{"compound": "triclinic GdLuFe15Si15O48", "space_group": "P1", "method": "r²SCAN+U", "cell volume (80 atoms) [Å³]": 904.8, "volume per atom [Å³]": 11.31}
{"compound": "rhombohedral YAlO3", "space_group": "R-3c", "method": "PBE", "unit cell volume (hexagonal axes) [Å³]": 310.4, "number of atoms in the cell": 30}
{"compound": "w-AlN", "method": "WC", "unit cell volume [Å³]": 42.16, "number of formula units Z": 2}
{"compound": "NiAs-type SnCu", "space_group": "P6_3/mmc", "method": "r2SCAN", "volume of the unit cell [Å³]": 74.58, "number of atoms in the cell": 4}
{"compound": "trigonal Mg2Cd2SSe3", "space_group": "P3m1", "method": "LDA", "cell volume V [Å³]": 207.2, "number of formula units Z": 1}
{"compound": "cubic K3SH", "space_group": "Pm-3m", "method": "PET-OMat-S (machine-learned potential)", "unit cell volume (Z = 1) [Å³]": 132.7, "volume per atom [Å³]": 26.55}
{"compound": "Ge2N2O", "space_group": "Cmc21", "method": "r2SCAN", "unit-cell volume [Å³]": 276.0, "number of formula units Z": 4}
{"compound": "rhombohedral RbTlO2", "space_group": "R-3m", "method": "r2SCAN", "conventional cell volume (hexagonal axes, 12 atoms) [Å³]": 201.8}
{"compound": "BaSr5As3", "space_group": "P-1", "method": "r2SCAN", "volume of the unit cell [Å³]": 1298, "number of atoms in the cell": 36, "volume per atom [Å³]": 36.05}
{"compound": "monoclinic P2Te2O7", "space_group": "C2/m", "method": "LDA", "conventional cell volume (Z = 2) [Å³]": 304.4, "volume per atom [Å³]": 13.84}
{"compound": "tetragonal Y2TiGe2", "space_group": "P4/mbm", "method": "r2SCAN", "unit cell volume [Å³]": 219.0, "number of formula units Z": 2, "volume per atom [Å³]": 21.90}
{"compound": "tetragonal NiAuSn", "space_group": "I4/mmm", "method": "HSE06", "cell volume [Å³]": 206.8, "number of atoms in the cell": 12}
{"compound": "cubic BaCuSi", "space_group": "P2_13", "method": "r2SCAN", "volume of the conventional unit cell (12 atoms) [Å³]": 289.8}
{"compound": "monoclinic NaLiMnS2", "space_group": "Cm", "method": "r2SCAN", "conventional cell volume (10 atoms) [Å³]": 189.2}
{"compound": "orthorhombic Fe2BiSbO8", "space_group": "Immm", "method": "PBEsol", "unit cell volume (24 atoms) [Å³]": 267.5}
{"compound": "cubic LaFeSe3", "space_group": "Pm-3m", "method": "SevenNet-l3i5 (machine-learned potential)", "cell volume V (5 atoms) [Å³]": 110.3, "volume per atom [Å³]": 22.06}
{"compound": "hexagonal YAu3O3", "space_group": "P6_3/mmc", "method": "r2SCAN", "conventional cell volume (Z = 2) [Å³]": 228.1}
{"compound": "rhombohedral Ag6AsPS6", "space_group": "R3", "method": "vdW-DF2", "unit-cell volume (hexagonal axes) [Å³]": 1045, "number of atoms in the cell": 42, "volume per atom [Å³]": 24.88}
{"compound": "tetragonal YLuPBiO8", "space_group": "I-4m2", "method": "r2SCAN", "conventional cell volume (Z = 2) [Å³]": 326.5}
{"compound": "Pt3Au", "space_group": "Pm-3m", "method": "r2SCAN", "unit cell volume [Å³]": 63.35, "number of atoms in the cell": 4, "volume per atom [Å³]": 15.84}
{"compound": "cubic TiCr2", "space_group": "Fd-3m", "method": "PET-OMat-S (machine-learned potential)", "volume of the unit cell [Å³]": 322.1, "number of atoms in the cell": 24}
{"compound": "GaAs", "space_group": "P63/mmc", "method": "PBEsol", "unit cell volume [Å³]": 75.44, "number of atoms in the cell": 4, "volume per atom [Å³]": 18.86}
{"compound": "MnFe2Co2", "space_group": "C2/m", "method": "PET-OMat-S (machine-learned potential)", "volume of the conventional unit cell [Å³]": 115.5, "number of atoms in the cell": 10}
{"compound": "monoclinic CsK4H5", "space_group": "C2/m", "method": "PET-OMAD-S+D3(BJ) (machine-learned potential)", "unit cell volume [Å³]": 441.7, "number of formula units Z": 2}
{"compound": "monoclinic W2MoS4Te2", "space_group": "Cm", "method": "PET-OMAD-S+D3(BJ) (machine-learned potential)", "unit cell volume (18 atoms) [Å³]": 333.3}
{"compound": "rhombohedral Li3C2I", "space_group": "R3m", "method": "r2SCAN", "volume of the unit cell (hexagonal axes) [Å³]": 341.8, "number of atoms in the cell": 18}
{"compound": "Hf6Mn3NiIr2", "space_group": "Immm", "method": "r²SCAN+rVV10", "unit cell volume [Å³]": 385.6, "number of atoms in the cell": 24}
{"compound": "K2PdS2", "space_group": "Immm", "method": "HSE06+D3", "cell volume V [Å³]": 226.1, "number of atoms in the cell": 10}
{"compound": "orthorhombic BeCN2", "space_group": "Pbcm", "method": "r2SCAN", "unit cell volume (16 atoms) [Å³]": 148.6}
{"compound": "orthorhombic Ba3Br5Cl", "space_group": "Amm2", "method": "optB88-vdW", "unit-cell volume [Å³]": 614.0, "number of formula units Z": 2}
{"compound": "monoclinic Na2In2TeS6", "space_group": "C2/m", "method": "r2SCAN", "volume of the conventional unit cell (22 atoms) [Å³]": 512.4}
{"compound": "orthorhombic Ti4MoN3", "space_group": "Cmcm", "method": "r2SCAN", "unit-cell volume [Å³]": 359.0, "number of atoms in the cell": 32, "volume per atom [Å³]": 11.22}